{"compound": "CaMgAuAl", "space_group": "Cmc2₁, No. 36", "method": "r2SCAN+SOC", "volume of the unit cell [Å³]": 347.2, "number of atoms in the cell": 16}
{"compound": "Mg2Cd2ZnTe5", "space_group": "R3m", "method": "r2SCAN", "volume of the unit cell (hexagonal axes) [Å³]": 796.8, "number of atoms in the cell": 30}
{"compound": "Sc₃SN₂", "space_group": "Immm, No. 71", "method": "MACE-MPA-0 (machine-learned potential)", "volume of the unit cell [Å³]": 159.4, "number of formula units Z": 2, "volume per atom [Å³]": 13.29}
{"compound": "MgPd₅Se", "space_group": "P4/mmm, No. 123", "method": "LAK", "volume of the unit cell [Å³]": 120.2, "number of formula units Z": 1}
{"compound": "manganese monoselenide (MnSe)", "space_group": "R3̄m, No. 166", "method": "LDA", "volume of the unit cell (hexagonal axes) [Å³]": 108.3, "number of atoms in the cell": 6}
{"compound": "Zr2O", "space_group": "P42/mnm", "method": "r2SCAN+D3(BJ)-ATM", "volume of the unit cell [Å³]": 95.42, "number of formula units Z": 2}
{"compound": "Hf₄GaPC₂", "space_group": "P6̄m2, No. 187", "method": "HSE06", "volume of the unit cell (8 atoms) [Å³]": 125.9}
{"compound": "NaBP₂O₇", "space_group": "Cmce, No. 64", "method": "r2SCAN+rVV10", "volume of the unit cell [Å³]": 1238, "number of atoms in the cell": 88}
{"compound": "CdHgZnTe₃", "space_group": "Imm2, No. 44", "method": "PET-OMat-S (machine-learned potential)", "volume of the unit cell (12 atoms) [Å³]": 409.7, "volume per atom [Å³]": 34.14}
{"compound": "TiCo4Cu3", "space_group": "I4/mmm", "method": "PET-OMat-S (machine-learned potential)", "volume of the unit cell (Z = 2) [Å³]": 187.0}
{"compound": "Y₂Sc₂BiTe₃", "space_group": "Cmmm, No. 65", "method": "BEEF-vdW", "volume of the unit cell [Å³]": 457.4, "number of formula units Z": 2}
{"compound": "L12 scandium trialuminide", "method": "PBE", "volume of the unit cell [Å³]": 69.15, "number of atoms in the cell": 4}